Simulation summary

MgMn₂O₈ (P3̄m1)
functional: r2SCAN+rVV10 shifted to the HSE06 gap
absorption threshold for vertical transitions at α = 1 μm⁻¹: 2.86 eV
calculated energy difference ΔE (absorption onset minus band gap): 0.12 eV
absorption threshold for vertical transitions at α = 10 μm⁻¹: 2.90 eV
α at 589 nm (direct transitions only): 0.00 per μm
limiting efficiency of a 0.5-micrometre-thick solar cell based on the direct absorption spectrum: 6.1 %

AmO₆SbSr₂ (P2₁/c)
functional: r2SCAN shifted to the HSE06 gap
absorption threshold for vertical transitions at α = 1 μm⁻¹: 3.08 eV
calculated energy difference ΔE (absorption onset minus band gap): 0.07 eV
absorption threshold for vertical transitions at α = 10 μm⁻¹: 3.15 eV
α at 589 nm (direct transitions only): 0.00 per μm
limiting efficiency of a 0.5-micrometre-thick solar cell based on the direct absorption spectrum: 3.0 %

antimony(III) azide (Sb(N₃)₃) (P1̄)
functional: r2SCAN+rVV10 shifted to the HSE06 gap
absorption threshold for vertical transitions at α = 1 μm⁻¹: 3.93 eV
calculated energy difference ΔE (absorption onset minus band gap): 0.65 eV
absorption threshold for vertical transitions at α = 10 μm⁻¹: 4.21 eV
α at 589 nm (direct transitions only): 0.00 per μm
limiting efficiency of a 0.5-micrometre-thick solar cell based on the direct absorption spectrum: 0.6 %

Li2SnBr4 (C2/m)
functional: r2SCAN+rVV10 shifted to the HSE06 gap
absorption threshold for vertical transitions at α = 1 μm⁻¹: 3.21 eV
calculated energy difference ΔE (absorption onset minus band gap): 0.17 eV
absorption threshold for vertical transitions at α = 10 μm⁻¹: 3.83 eV
α at 589 nm (direct transitions only): 0.00 per μm
limiting efficiency of a 0.5-micrometre-thick solar cell based on the direct absorption spectrum: 2.6 %

SrMnF5 (C2/c)
functional: r2SCAN+U shifted to the HSE06 gap
absorption threshold for vertical transitions at α = 1 μm⁻¹: 4.21 eV
calculated energy difference ΔE (absorption onset minus band gap): 0.19 eV
absorption threshold for vertical transitions at α = 10 μm⁻¹: 6.71 eV
α at 589 nm (direct transitions only): 0.00 per μm
limiting efficiency of a 0.5-micrometre-thick solar cell based on the direct absorption spectrum: 0.0 %

Ge₄LiNaO₉ (Pca2₁)
functional: r2SCAN shifted to the HSE06 gap
absorption threshold for vertical transitions at α = 1 μm⁻¹: 5.20 eV
calculated energy difference ΔE (absorption onset minus band gap): 0.40 eV
absorption threshold for vertical transitions at α = 10 μm⁻¹: 6.11 eV
α at 589 nm (direct transitions only): 0.00 per μm
limiting efficiency of a 0.5-micrometre-thick solar cell based on the direct absorption spectrum: 0.0 %

C₁₁H₁₃BrO₃ (C2)
functional: r2SCAN+rVV10 shifted to the HSE06 gap
absorption threshold for vertical transitions at α = 1 μm⁻¹: 5.07 eV
calculated energy difference ΔE (absorption onset minus band gap): 0.01 eV
absorption threshold for vertical transitions at α = 10 μm⁻¹: 5.16 eV
α at 589 nm (direct transitions only): 0.00 per μm
limiting efficiency of a 0.5-micrometre-thick solar cell based on the direct absorption spectrum: 0.0 %

ZnCm2TiO6 (P21/c)
functional: r2SCAN shifted to the HSE06 gap
absorption threshold for vertical transitions at α = 1 μm⁻¹: 4.64 eV
calculated energy difference ΔE (absorption onset minus band gap): 0.01 eV
absorption threshold for vertical transitions at α = 10 μm⁻¹: 4.77 eV
α at 589 nm (direct transitions only): 0.00 per μm
limiting efficiency of a 0.5-micrometre-thick solar cell based on the direct absorption spectrum: 0.0 %

BaCdF₈Zn₂ (P1̄)
functional: r2SCAN shifted to the HSE06 gap
absorption threshold for vertical transitions at α = 1 μm⁻¹: 6.82 eV
calculated energy difference ΔE (absorption onset minus band gap): 0.71 eV
absorption threshold for vertical transitions at α = 10 μm⁻¹: 7.43 eV
α at 589 nm (direct transitions only): 0.00 per μm
limiting efficiency of a 0.5-micrometre-thick solar cell based on the direct absorption spectrum: 0.0 %

Ag₂AsPS₄ (P1)
functional: r2SCAN+rVV10 shifted to the HSE06 gap
absorption threshold for vertical transitions at α = 1 μm⁻¹: 2.93 eV
calculated energy difference ΔE (absorption onset minus band gap): 0.18 eV
absorption threshold for vertical transitions at α = 10 μm⁻¹: 3.08 eV
α at 589 nm (direct transitions only): 0.00 per μm
limiting efficiency of a 0.5-micrometre-thick solar cell based on the direct absorption spectrum: 5.1 %

Fe₃Cm(BO₃)₄ (R32)
functional: r2SCAN+U shifted to the HSE06 gap
absorption threshold for vertical transitions at α = 1 μm⁻¹: 3.83 eV
calculated energy difference ΔE (absorption onset minus band gap): 0.09 eV
absorption threshold for vertical transitions at α = 10 μm⁻¹: 4.14 eV
α at 589 nm (direct transitions only): 0.00 per μm
limiting efficiency of a 0.5-micrometre-thick solar cell based on the direct absorption spectrum: 0.2 %

BaSe₃Si (P2₁/c)
functional: r2SCAN+rVV10 shifted to the HSE06 gap
absorption threshold for vertical transitions at α = 1 μm⁻¹: 3.32 eV
calculated energy difference ΔE (absorption onset minus band gap): 0.11 eV
absorption threshold for vertical transitions at α = 10 μm⁻¹: 3.86 eV
α at 589 nm (direct transitions only): 0.00 per μm
limiting efficiency of a 0.5-micrometre-thick solar cell based on the direct absorption spectrum: 2.0 %

Ag₂CuO₇P₂ (C2/c)
functional: r2SCAN shifted to the HSE06 gap
absorption threshold for vertical transitions at α = 1 μm⁻¹: 3.33 eV
calculated energy difference ΔE (absorption onset minus band gap): 0.04 eV
absorption threshold for vertical transitions at α = 10 μm⁻¹: 3.38 eV
α at 589 nm (direct transitions only): 0.00 per μm
limiting efficiency of a 0.5-micrometre-thick solar cell based on the direct absorption spectrum: 2.1 %

CuGaCl4 (Pna21)
functional: r2SCAN shifted to the HSE06 gap
absorption threshold for vertical transitions at α = 1 μm⁻¹: 3.94 eV
calculated energy difference ΔE (absorption onset minus band gap): 0.11 eV
absorption threshold for vertical transitions at α = 10 μm⁻¹: 4.65 eV
α at 589 nm (direct transitions only): 0.00 per μm
limiting efficiency of a 0.5-micrometre-thick solar cell based on the direct absorption spectrum: 0.1 %

KOH·4H₂O (P2₁/c)
functional: r2SCAN+rVV10 shifted to the HSE06 gap
absorption threshold for vertical transitions at α = 1 μm⁻¹: 6.87 eV
calculated energy difference ΔE (absorption onset minus band gap): 0.21 eV
absorption threshold for vertical transitions at α = 10 μm⁻¹: 7.77 eV
α at 589 nm (direct transitions only): 0.00 per μm
limiting efficiency of a 0.5-micrometre-thick solar cell based on the direct absorption spectrum: 0.0 %

BaBr₆CaMg (P3̄1c)
functional: r2SCAN+rVV10 shifted to the HSE06 gap
absorption threshold for vertical transitions at α = 1 μm⁻¹: 5.84 eV
calculated energy difference ΔE (absorption onset minus band gap): 0.12 eV
absorption threshold for vertical transitions at α = 10 μm⁻¹: 6.27 eV
α at 589 nm (direct transitions only): 0.00 per μm
limiting efficiency of a 0.5-micrometre-thick solar cell based on the direct absorption spectrum: 0.0 %

At₂ClK₃ (P3̄m1)
functional: r2SCAN+rVV10 shifted to the HSE06 gap
absorption threshold for vertical transitions at α = 1 μm⁻¹: 4.02 eV
calculated energy difference ΔE (absorption onset minus band gap): 0.04 eV
absorption threshold for vertical transitions at α = 10 μm⁻¹: 5.24 eV
α at 589 nm (direct transitions only): 0.00 per μm
limiting efficiency of a 0.5-micrometre-thick solar cell based on the direct absorption spectrum: 0.0 %

H₂KRb (R3̄m)
functional: r2SCAN shifted to the HSE06 gap
absorption threshold for vertical transitions at α = 1 μm⁻¹: 4.14 eV
calculated energy difference ΔE (absorption onset minus band gap): 0.00 eV
absorption threshold for vertical transitions at α = 10 μm⁻¹: 4.29 eV
α at 589 nm (direct transitions only): 0.00 per μm
limiting efficiency of a 0.5-micrometre-thick solar cell based on the direct absorption spectrum: 0.0 %

Cu₂F₉Fe (P3̄m1)
functional: r2SCAN+U shifted to the HSE06 gap
absorption threshold for vertical transitions at α = 1 μm⁻¹: 3.14 eV
calculated energy difference ΔE (absorption onset minus band gap): 0.05 eV
absorption threshold for vertical transitions at α = 10 μm⁻¹: 3.33 eV
α at 589 nm (direct transitions only): 0.00 per μm
limiting efficiency of a 0.5-micrometre-thick solar cell based on the direct absorption spectrum: 3.2 %

NaPrS₂ (R3̄m)
functional: r2SCAN shifted to the HSE06 gap
remark: 4f levels left out
absorption threshold for vertical transitions at α = 1 μm⁻¹: 3.66 eV
calculated energy difference ΔE (absorption onset minus band gap): 0.62 eV
absorption threshold for vertical transitions at α = 10 μm⁻¹: 3.72 eV
α at 589 nm (direct transitions only): 0.00 per μm
limiting efficiency of a 0.5-micrometre-thick solar cell based on the direct absorption spectrum: 0.5 %

AlRbS₄Th (P2₁/m)
functional: r2SCAN+rVV10 shifted to the HSE06 gap
absorption threshold for vertical transitions at α = 1 μm⁻¹: 3.57 eV
calculated energy difference ΔE (absorption onset minus band gap): 0.46 eV
absorption threshold for vertical transitions at α = 10 μm⁻¹: 4.00 eV
α at 589 nm (direct transitions only): 0.00 per μm
limiting efficiency of a 0.5-micrometre-thick solar cell based on the direct absorption spectrum: 0.9 %

Br₁₃Cd₃Cs₇ (I4/mcm)
functional: r2SCAN+rVV10 shifted to the HSE06 gap
absorption threshold for vertical transitions at α = 1 μm⁻¹: 4.34 eV
calculated energy difference ΔE (absorption onset minus band gap): 0.10 eV
absorption threshold for vertical transitions at α = 10 μm⁻¹: 5.00 eV
α at 589 nm (direct transitions only): 0.00 per μm
limiting efficiency of a 0.5-micrometre-thick solar cell based on the direct absorption spectrum: 0.0 %

CdMn5Cl12 (C2/m)
functional: r2SCAN+U+rVV10 shifted to the HSE06 gap
absorption threshold for vertical transitions at α = 1 μm⁻¹: 5.36 eV
calculated energy difference ΔE (absorption onset minus band gap): 0.64 eV
absorption threshold for vertical transitions at α = 10 μm⁻¹: 6.32 eV
α at 589 nm (direct transitions only): 0.00 per μm
limiting efficiency of a 0.5-micrometre-thick solar cell based on the direct absorption spectrum: 0.0 %

O₃Rb₃SV (P2₁/m)
functional: r2SCAN shifted to the HSE06 gap
absorption threshold for vertical transitions at α = 1 μm⁻¹: 4.44 eV
calculated energy difference ΔE (absorption onset minus band gap): 0.05 eV
absorption threshold for vertical transitions at α = 10 μm⁻¹: 4.49 eV
α at 589 nm (direct transitions only): 0.00 per μm
limiting efficiency of a 0.5-micrometre-thick solar cell based on the direct absorption spectrum: 0.0 %

Al₂CeGdO₆ (Imm2)
functional: r2SCAN+U shifted to the HSE06 gap
absorption threshold for vertical transitions at α = 1 μm⁻¹: 3.69 eV
calculated energy difference ΔE (absorption onset minus band gap): 0.36 eV
absorption threshold for vertical transitions at α = 10 μm⁻¹: 6.50 eV
α at 589 nm (direct transitions only): 0.00 per μm
limiting efficiency of a 0.5-micrometre-thick solar cell based on the direct absorption spectrum: 0.4 %

silver tetrafluoroaurate (AgAuF₄) (Fddd)
functional: r2SCAN shifted to the HSE06 gap
absorption threshold for vertical transitions at α = 1 μm⁻¹: 3.16 eV
calculated energy difference ΔE (absorption onset minus band gap): 0.06 eV
absorption threshold for vertical transitions at α = 10 μm⁻¹: 3.30 eV
α at 589 nm (direct transitions only): 0.00 per μm
limiting efficiency of a 0.5-micrometre-thick solar cell based on the direct absorption spectrum: 3.1 %

lanarkite (dilead oxide sulfate)
functional: r2SCAN shifted to the HSE06 gap
absorption threshold for vertical transitions at α = 1 μm⁻¹: 4.58 eV
calculated energy difference ΔE (absorption onset minus band gap): 0.28 eV
absorption threshold for vertical transitions at α = 10 μm⁻¹: 5.38 eV
α at 589 nm (direct transitions only): 0.00 per μm
limiting efficiency of a 0.5-micrometre-thick solar cell based on the direct absorption spectrum: 0.0 %

KO₁₂P₄Sm (C2/c)
functional: r2SCAN shifted to the HSE06 gap
remark: 4f levels left out
absorption threshold for vertical transitions at α = 1 μm⁻¹: 8.03 eV
calculated energy difference ΔE (absorption onset minus band gap): 0.58 eV
absorption threshold for vertical transitions at α = 10 μm⁻¹: 8.79 eV
α at 589 nm (direct transitions only): 0.00 per μm
limiting efficiency of a 0.5-micrometre-thick solar cell based on the direct absorption spectrum: 0.0 %

BeCaF₅K (C2/c)
functional: r2SCAN shifted to the HSE06 gap
absorption threshold for vertical transitions at α = 1 μm⁻¹: 9.26 eV
calculated energy difference ΔE (absorption onset minus band gap): 0.15 eV
absorption threshold for vertical transitions at α = 10 μm⁻¹: 10.11 eV
α at 589 nm (direct transitions only): 0.00 per μm
limiting efficiency of a 0.5-micrometre-thick solar cell based on the direct absorption spectrum: 0.0 %

Cl₆CsInSn (P312)
functional: r2SCAN+rVV10 shifted to the HSE06 gap
absorption threshold for vertical transitions at α = 1 μm⁻¹: 4.04 eV
calculated energy difference ΔE (absorption onset minus band gap): 0.25 eV
absorption threshold for vertical transitions at α = 10 μm⁻¹: 4.86 eV
α at 589 nm (direct transitions only): 0.00 per μm
limiting efficiency of a 0.5-micrometre-thick solar cell based on the direct absorption spectrum: 0.0 %

zinc hydroxide fluoride (Zn(OH)F) (Pnma)
functional: r2SCAN shifted to the HSE06 gap
absorption threshold for vertical transitions at α = 1 μm⁻¹: 5.25 eV
calculated energy difference ΔE (absorption onset minus band gap): 0.43 eV
absorption threshold for vertical transitions at α = 10 μm⁻¹: 7.23 eV
α at 589 nm (direct transitions only): 0.00 per μm
limiting efficiency of a 0.5-micrometre-thick solar cell based on the direct absorption spectrum: 0.0 %

AlF₅Ni (Immm)
functional: r2SCAN+U shifted to the HSE06 gap
absorption threshold for vertical transitions at α = 1 μm⁻¹: 6.89 eV
calculated energy difference ΔE (absorption onset minus band gap): 0.95 eV
α at 589 nm (direct transitions only): 0.00 per μm
limiting efficiency of a 0.5-micrometre-thick solar cell based on the direct absorption spectrum: 0.0 %